r²SCAN+rVV10 gives Y3InTe2 (Immm) a Te 5s electron count per atom (filled states) of 1.6, a centre of gravity of the occupied Te 5s states with respect to the Fermi energy of -12.48 eV, a Te 5p electron count per atom (filled states) of 4.5 and a centre of gravity of the occupied Te 5p states with respect to the Fermi energy of -4.13 eV.
r²SCAN predicts that VCrP (P-62m) has a V 3d electron count per atom (filled states) of 4.0, a centre of gravity of the occupied V 3d states with respect to the Fermi energy of -2.70 eV, a Cr 3d electron count per atom (filled states) of 5.4, a centre of gravity of the occupied Cr 3d states with respect to the Fermi energy of -2.49 eV, a P 3p electron count per atom (filled states) of 3.6 and a centre of gravity of the occupied P 3p states with respect to the Fermi energy of -5.62 eV.
r²SCAN+rVV10 gives KSn2Br5 (I4/mcm) a K 3p electron count per atom (filled states) of 6.0, an occupied K 3p band center relative to the valence band maximum of -12.62 eV, a Sn 5s electron count per atom (filled states) of 1.9, an occupied Sn 5s band center relative to the valence band maximum of -4.82 eV, a Sn 5p electron count per atom (filled states) of 1.5 and a Br 4p electron count per atom (filled states) of 5.4.
r²SCAN gives Mn4GaAl3 (Pmmm) an Al 3p electron count per atom (filled states) of 2.5 and a centre of gravity of the occupied Al 3p states with respect to the Fermi energy of -3.72 eV.
r²SCAN predicts that Na2Rh2SnO6 (C2/m) has a Rh 4d electron count per atom (filled states) of 7.3, an occupied Rh 4d band center relative to the valence band maximum of -2.02 eV, a Sn 5s electron count per atom (filled states) of 0.7, an occupied Sn 5s band center relative to the valence band maximum of -6.78 eV, a Sn 5p electron count per atom (filled states) of 0.8 and an occupied Sn 5p band center relative to the valence band maximum of -5.41 eV.
r²SCAN predicts that RbCu2F7 (C2/c) has a Rb 4p electron count per atom (filled states) of 6.0, an occupied Rb 4p band center relative to the valence band maximum of -6.88 eV, a Cu 3d electron count per atom (filled states) of 8.8, an occupied Cu 3d band center relative to the valence band maximum of -2.53 eV, a F 2p electron count per atom (filled states) of 5.6 and an occupied F 2p band center relative to the valence band maximum of -2.61 eV.
r²SCAN gives Mn2HfS4 (P4_122) a Mn 3d electron count per atom (filled states) of 5.3, an occupied Mn 3d band center relative to the valence band maximum of -2.92 eV, a Hf 5d electron count per atom (filled states) of 2.5, a S 3p electron count per atom (filled states) of 4.9 and an occupied S 3p band center relative to the valence band maximum of -3.40 eV.
r²SCAN gives Sc4CSb2 (I4/mmm) a Sb 5p electron count per atom (filled states) of 4.0 and a centre of gravity of the occupied Sb 5p states with respect to the Fermi energy of -3.40 eV.
r²SCAN predicts that GaAl2As3 (Cc) has an As 4p electron count per atom (filled states) of 3.8 and an occupied As 4p band center relative to the valence band maximum of -2.66 eV.
r²SCAN gives Ti6Sn2N (P-3m1) a N 2p electron count per atom (filled states) of 4.1 and a centre of gravity of the occupied N 2p states with respect to the Fermi energy of -5.46 eV.
r²SCAN+rVV10 gives KIrCl6 (F-43m) a K 3p electron count per atom (filled states) of 6.0, a centre of gravity of the occupied K 3p states with respect to the Fermi energy of -12.03 eV, an Ir 5d electron count per atom (filled states) of 6.9, a centre of gravity of the occupied Ir 5d states with respect to the Fermi energy of -3.91 eV, a Cl 3p electron count per atom (filled states) of 5.3 and a centre of gravity of the occupied Cl 3p states with respect to the Fermi energy of -2.28 eV.
r²SCAN predicts that ScCrCo2Sb2 (Pmn2_1) has a Sc 3d electron count per atom (filled states) of 2.0, a centre of gravity of the occupied Sc 3d states with respect to the Fermi energy of -1.98 eV, a Cr 3d electron count per atom (filled states) of 5.0, a centre of gravity of the occupied Cr 3d states with respect to the Fermi energy of -1.99 eV, a Co 3d electron count per atom (filled states) of 8.0 and a centre of gravity of the occupied Co 3d states with respect to the Fermi energy of -1.72 eV.
r²SCAN predicts that HfCo4In (F-43m) has an In 5p electron count per atom (filled states) of 2.8 and a centre of gravity of the occupied In 5p states with respect to the Fermi energy of -3.68 eV.
r²SCAN+U predicts that Ba2PuTiO6 (Fm-3m) has a Ti 3d electron count per atom (filled states) of 1.9, an occupied Ti 3d band center relative to the valence band maximum of -3.74 eV, an O 2p electron count per atom (filled states) of 5.0 and an occupied O 2p band center relative to the valence band maximum of -2.76 eV.
r²SCAN+rVV10 gives BaSn2Bi (Cmcm) a Bi 6s electron count per atom (filled states) of 1.9, a centre of gravity of the occupied Bi 6s states with respect to the Fermi energy of -10.87 eV, a Bi 6p electron count per atom (filled states) of 3.5 and a centre of gravity of the occupied Bi 6p states with respect to the Fermi energy of -2.61 eV.
r²SCAN predicts that Sr2HfPd3Sb4 (P-4m2) has a Hf 5d electron count per atom (filled states) of 3.1, a centre of gravity of the occupied Hf 5d states with respect to the Fermi energy of -2.55 eV, a Pd 4d electron count per atom (filled states) of 9.4, a centre of gravity of the occupied Pd 4d states with respect to the Fermi energy of -3.38 eV, a Sb 5s electron count per atom (filled states) of 1.6 and a centre of gravity of the occupied Sb 5s states with respect to the Fermi energy of -9.98 eV.
r²SCAN gives MgPdP (P2_1/m) a Pd 4d electron count per atom (filled states) of 9.3, a centre of gravity of the occupied Pd 4d states with respect to the Fermi energy of -3.71 eV, a P 3p electron count per atom (filled states) of 4.3 and a centre of gravity of the occupied P 3p states with respect to the Fermi energy of -3.96 eV.
r²SCAN predicts that CoRu7 (P-6m2) has a Co 3d electron count per atom (filled states) of 7.7, a centre of gravity of the occupied Co 3d states with respect to the Fermi energy of -2.46 eV, a Ru 4d electron count per atom (filled states) of 7.2 and a centre of gravity of the occupied Ru 4d states with respect to the Fermi energy of -3.33 eV.
r²SCAN+rVV10 predicts that InF (P4/nmm) has an In 5s electron count per atom (filled states) of 1.4, a centre of gravity of the occupied In 5s states with respect to the Fermi energy of -4.15 eV, an In 5p electron count per atom (filled states) of 0.9, a centre of gravity of the occupied In 5p states with respect to the Fermi energy of -4.99 eV, a F 2p electron count per atom (filled states) of 5.5 and a centre of gravity of the occupied F 2p states with respect to the Fermi energy of -6.75 eV.
r²SCAN gives ScB3O6 (C2) a Sc 3d electron count per atom (filled states) of 1.1, an occupied Sc 3d band center relative to the valence band maximum of -2.75 eV, a B 2p electron count per atom (filled states) of 1.1, an occupied B 2p band center relative to the valence band maximum of -4.86 eV, an O 2p electron count per atom (filled states) of 4.9 and an occupied O 2p band center relative to the valence band maximum of -2.85 eV.
r²SCAN gives Zr2AsTe (P63/mmc) a Te 5s electron count per atom (filled states) of 1.7, a centre of gravity of the occupied Te 5s states with respect to the Fermi energy of -12.68 eV, a Te 5p electron count per atom (filled states) of 4.4 and a centre of gravity of the occupied Te 5p states with respect to the Fermi energy of -4.39 eV.
r²SCAN predicts that La4Ni2In5 (P2/m) has an In 5s electron count per atom (filled states) of 1.2, a centre of gravity of the occupied In 5s states with respect to the Fermi energy of -5.33 eV, an In 5p electron count per atom (filled states) of 1.9 and a centre of gravity of the occupied In 5p states with respect to the Fermi energy of -2.00 eV.
r²SCAN predicts that Y2AuSn (Amm2) has a Sn 5p electron count per atom (filled states) of 3.3 and a centre of gravity of the occupied Sn 5p states with respect to the Fermi energy of -2.19 eV.
r²SCAN gives Y2MnAgC (P4/mmm) an Y 4d electron count per atom (filled states) of 2.1, a centre of gravity of the occupied Y 4d states with respect to the Fermi energy of -2.14 eV, a Mn 3d electron count per atom (filled states) of 5.5, a centre of gravity of the occupied Mn 3d states with respect to the Fermi energy of -2.84 eV, an Ag 4d electron count per atom (filled states) of 9.7 and a centre of gravity of the occupied Ag 4d states with respect to the Fermi energy of -5.05 eV.